DFT results

| formula | symmetry | theory | result |
|---|---|---|---|
| Cs3U2SCl10 | I4/mmm | r2SCAN+U | effective hole mass along the crystallographic c axis 8.6 m₀ |
| yttrium gold oxide (Y3AuO6) | No. 2 | r2SCAN | hole mass 25° off the (010) normal 1.6 m₀; mh* at 19° from [111] 2.2 m₀; hole band mass in a direction inclined at 12° to [100] 4.8 m₀ |